DFT results

Crystal  Symmetry  Functional  Result
C16 Zr<sub>2</sub>Ni  -  r2SCAN  volume of the conventional unit cell 219.5 Å³; number of atoms in the cell 12
Sb<sub>3</sub>Al<sub>2</sub>PAs<sub>4</sub>  R3m, rhombohedral  r2SCAN  unit cell volume (hexagonal axes) 882.5 Å³; number of formula units Z 3
Ti<sub>3</sub>N<sub>2</sub>  P-3m1, trigonal  r2SCAN  volume of the conventional unit cell (Z = 1) 56.30 Å³
TiWMo2Si8  P4/mmm, tetragonal  r2SCAN+SOC  volume of the conventional unit cell (Z = 1) 162.2 Å³
CaAu<sub>5</sub>  P6/mmm, hexagonal  r2SCAN  unit cell volume (Z = 1) 123.8 Å³
NaNbOBr<sub>4</sub>  P1, triclinic  rev-vdW-DF2  unit cell volume (7 atoms) 187.9 Å³
CsRbSnI6  F-43m  revTPSS  conventional cell volume (36 atoms) 1645 Å³
SrPb2F6  Immm  r2SCAN+rVV10  cell volume 300.3 Å³; number of formula units Z 2; volume per atom 16.68 Å³